trigonal Ce2N2H (P-3m1) by DFT (r2SCAN) → nearest neighbours (Ce–N) 2.31 Å, nearest neighbours (Ce–H) 2.73 Å
tetragonal Ba4Sb2O (I4mm) by r2SCAN+rVV10 → calculated non-polar reference's band gap 0.91 eV
orthorhombic VTaO5 (Pnma) by DFT (r2SCAN) → shear modulus 47.6 GPa, Young's modulus 127 GPa, Poisson ratio 0.33, density 4.50 g/cm³, hydrostatic bulk modulus 123 GPa, universal anisotropy index 0.28
tetragonal TaO2(100)/orthorhombic GeAsSe(001) interface by r2SCAN+rVV10 → shortest distance across 3.01 Å, interface dipole 0.0603 eV
monoclinic Pt2VSe4Te2 (C2/m) by r2SCAN+rVV10 → net magnetic moment 0.19 μB/atom
rhombohedral AlRu4Ta3 (R-3m) by DFT-PBEsol → elastic constant C33 403.3 GPa, elastic constant C44 46.77 GPa, Poisson's ratio (Hill average) 0.400, longitudinal speed of sound in a polycrystal 5.015 km/s, transverse speed of sound in a polycrystal 2.046 km/s, elastic Debye temperature 280.2 K
tetragonal Ni7LuO8 (I4/mmm) by r2SCAN+U → volume 9.8 Å³/atom
orthorhombic In3AuY2 (Pmm2) by DFT (r2SCAN) → mean Bader basin volume (Y) 17.5 Å³, mean Bader basin volume (Au) 28.5 Å³, mean Bader basin volume (In) 27.2 Å³
Na2Ca2IrO6 (C2/m) by DFT (r2SCAN) → mean spins with what they induce (Ir) 3 μB
orthorhombic IrMnB (Pnma) by DFT (r2SCAN) → shear modulus 102 GPa, Young's modulus 265 GPa
tetragonal K3VO8 (I-42m) by DFT (r2SCAN) → r2SCAN gap without the coupling 1.46 eV
orthorhombic MoTi2Si6 (C222) by DFT-PBEsol → phonon-limited resistivity at 300 K 16.5 μΩ cm
cubic CoSeS (P2_13) by DFT (r2SCAN) → shear modulus 60 GPa, Young's modulus 152 GPa
amorphous Nb2O5, W on Nb's site by hybrid DFT (HSE06) (remark: this method failed its lab check; a learned potential made the glass; the carrier often lies away from the defect) → standard deviation over sites of the transition level above valence band (0/-1) 0.26 eV, standard deviation over sites of the transition level above valence band (+1/-1) 0.07 eV, standard deviation over sites of the transition level above valence band (0/-2) 0.15 eV, standard deviation over sites of the transition level above valence band (+1/-2) 0.06 eV
Na3Ga(PO4)2 (P-1) by DFT (r2SCAN) → elastic constant (C11) 88.0 GPa, elastic constant (C12) 28.8 GPa, elastic constant (C13) 37.1 GPa, elastic constant (C22) 106 GPa, elastic constant (C23) 32.4 GPa, elastic constant (C33) 91.3 GPa
α-CrPO4-type SrCo2FeP3O12, at 600 K by r2SCAN+U → median free path (heat carriers) 15 nm, median speed (heat carriers) 3.2 km/s, median lifetime (heat carriers) 3.4 ps
tetragonal ZnAlCu2Mg8 (P422), +0.5% uniaxial strain along [001] by DFT (r2SCAN) → lattice constant a 6.633 Å, lattice constant c 5.169 Å, density 3.022 g/cm³, mean distance to the nearest neighbour 2.705 Å, shortest distance from Mg to its first shell of neighbours 2.765 Å, longest distance from Mg to its first shell of neighbours 3.563 Å
monoclinic FeSrGe2 (P2_1/m) by DFT (r2SCAN) → elastic constant (C46) 0.9 GPa
rhombohedral Ti3CoS6 (R-3) by DFT (r2SCAN) → density 3.82 g/cm³, energy above competing phases -5 meV/atom, cohesive energy 5.06 eV/atom, states at Fermi level 0.39 per eV per atom
rhombohedral ScSiO (R-3m) by SevenNet-0 (machine-learned potential) → lowest optical phonon at the zone centre (negative if imaginary) 137.5 cm⁻¹
orthorhombic Au5La3 (Fdd2) by DFT (r2SCAN) → nearest neighbours (Au–Au) 2.78 Å, nearest neighbours (La–Au) 3.12 Å
PuTcF7 (P21) by DFT (r2SCAN) → energy above hull 0.0 meV/atom, cohesive energy 4.96 eV/atom, density 5.60 g/cm³, formation energy with spin-orbit coupling -3.204 eV/atom
monoclinic MnCu2Te3 (P2_1/m) by r2SCAN+rVV10 → plasma frequency 2.86 eV, rms Fermi velocity 4.45 ×10⁵ m/s, resistivity times mean free path 28.6 ×10⁻¹⁶ Ω m², lowest plasma frequency 1.52 eV, highest plasma frequency 4.10 eV, resistivity times mean free path along best axis 14.9 ×10⁻¹⁶ Ω m²
trigonal YBa2S3 (P-3m1) by r2SCAN+rVV10 → colour CIELAB (L*) 26, colour CIELAB (a*) -3, colour CIELAB (b*) -21, colour CIELAB (C*) 21